First-principles data

[mBJ] InAl3As3P [Amm2]: effective mass of electrons = 0.36 m₀
[PBEsol] SbInF6 [R-3]: effective mass of electrons = 0.58 m₀
[r2SCAN] Sn2LiNa3O6 [C2/m]: effective mass of electrons = 0.38 m₀
[r²SCAN+rVV10] Sr4AsNTe [Cmcm]: effective mass of electrons = 0.35 m₀
[r²SCAN+rVV10] LiKCs2Te2 [Ibam]: effective mass of electrons = 0.28 m₀
[HSE06] TiRuAl2 [F-43m]: effective mass of electrons = 0.43 m₀
[r2SCAN] brannerite-type ZnV2O6 [C2/m]: effective mass of electrons = 3.80 m₀
[r²SCAN+rVV10] Cs2PoO3 [P321]: effective mass of electrons = 1.40 m₀
[r²SCAN+U+rVV10] MnLi2NaBr6 [P1]: effective mass of electrons = 2.80 m₀
[r²SCAN+rVV10] Tl3Pu2TiTe6 [C2/m]: effective mass of electrons = 9.10 m₀
[SCAN] GaSc5N6 [C2/m], (001)-plane biaxial strain: +3%, cell clamped out of plane (remark: doubtful): effective mass of electrons = 0.34 m₀
[r2SCAN] K2N3Br [P4/mbm]: effective mass of electrons = 0.77 m₀
[r2SCAN] AgSrP [P63/mmc]: effective mass of electrons = 0.53 m₀
[r2SCAN] MnSr4N4 [Pnma]: effective mass of electrons = 8.10 m₀
[r²SCAN+U] MnAlGeO5 [Pnnm]: effective mass of electrons = 3.40 m₀
[r²SCAN+rVV10] TaCs5S4Br2 [Amm2]: effective mass of electrons = 1.70 m₀
[r2SCAN] LiBa4CuO10C2 [I-42m]: effective mass of electrons = 2.20 m₀
[r2SCAN] Y2Ba2Te3SeH2 [Fmmm]: effective mass of electrons = 0.44 m₀
[r2SCAN] GaAlAg2GeO6 [C2]: effective mass of electrons = 0.45 m₀
[r2SCAN] SiO2 [Pna21]: effective mass of electrons = 0.55 m₀; vs measured: SiO2 (amorphous): electron mass 0.5 m_e (film, tunnelling effective mass, thermally grown thin oxide, Fowler-Nordheim tunnelling)
[rVV10] C5H5NO3S [P21/c], 6 GPa: effective mass of electrons = 1.66 m₀
[r²SCAN+U] Ni6LiO6F [I4/mmm]: effective mass of electrons = 1.50 m₀
[r2SCAN] RuSrO4Cl [P-1]: effective mass of electrons = 6.70 m₀
[LMBJ] Zn2CdMgS3Se [Cm]: effective mass of electrons = 0.27 m₀